Computed values

BaCaZnSb2 (Cmc21), at 600 K | r2SCAN+rVV10 | phononic part of the thermal conductivity for heat flow along the crystallographic a axis 1.3 W m⁻¹ K⁻¹ | lattice thermal conductivity along the b axis 0.92 W m⁻¹ K⁻¹ | LTC along the c-axis 0.77 W m⁻¹ K⁻¹
RbIn8As7Te2 (P-4m2), (001) surface | DFT-r2SCAN | specific surface energy 0.27 J/m^2
a-Si23.5Ba16.6Y3.5O31.6N24.8 | r2SCAN+rVV10 (remark: a learned potential made the glass) | density ρ 4.308 g cm⁻³ | Young's modulus of elasticity 76.611 GPa | mean cation coordination number 5.358 | average bond length 2.330 Å | formation energy per atom -2.335 eV per atom
BiAlOsO6 (P312) | DFT-r2SCAN | principal EFG component Vzz at the Bi site -13.8 ×10²¹ V/m² | EFG asymmetry parameter η at the Bi site 0.57 | Bi quadrupolar coupling constant CQ (absolute value) 141 MHz | highest pure quadrupole resonance frequency of bismuth 22.9 MHz | principal EFG component Vzz at the Al site 0.20 ×10²¹ V/m² | EFG asymmetry parameter η at the Al site 0.77
RaSnF6 (R-3), (11-20) slab, 3.8 Å film | PET-MAD-S 1.6+D3(BJ) (machine-learned potential) | specific surface energy 0.48 J/m^2
Ba4Nb2O9 (P63/m), O interstitial (O_i) | r2SCAN with HSE06 band edges (remark: further charges may be stable) | ZPL (e⁻ capture at q = 0) 2.82 eV | reorganization energy for electron capture by the q = 0 defect 2.66 eV
Sr2CoO3 (Immm) | r2SCAN, with independent particles | film k at 248 nm 0.66 | optical constant n of the film at a wavelength of 248 nm 1.96
Sr3N2 (R-3) | DFT-r2SCAN | 400–700 nm absorption cross section per volume of a sphere in water in the small-particle limit 14 μm²/μm³ | 700–1350 nm absorption cross section per volume of a sphere in water in the small-particle limit 3.4 μm²/μm³
SrCaSb (I4/mmm), holes | HSE06 with spin–orbit coupling | peak τ-scaled power factor σS²/τ at 300 K 13 ×10¹⁰ W/(m K² s) | peak τ-scaled power factor σS²/τ at 600 K 17 ×10¹⁰ W/(m K² s) | peak τ-scaled power factor σS²/τ at 900 K 19 ×10¹⁰ W/(m K² s)
molybdenite (molybdenum disulfide) (P63/mmc), pair made of O on the S site and W on the Mo site (OS–WMo) | DFT-r2SCAN | pair binding energy for O_S^{0} + W_Mo^{0} → (O_S-W_Mo)^{0} (energy released on pairing) 0.06 eV
Cu2B2S3Se (Pc) | PET-MAD-S 1.6 (machine-learned potential) | V/N 14.7 Å³/atom
Rb3LaCe2S6 (C2/m) | r2SCAN+rVV10 | formation energy from the elements -2.15 eV per atom